compound; symmetry; theory; surface energy [J/m^2]
ordered CaSiAs₁.₅P₀.₅(111) surface; C2; r2SCAN; 0.7